r2SCAN run on Ti₃SiN₄ (Pm3̄m) finished: mean imaginary part of the interband dielectric function from 800 to 2500 nm = 20
r2SCAN run on AuCu₃La₂As₄ (P4̄m2) finished: mean imaginary part of the interband dielectric function from 800 to 2500 nm = 20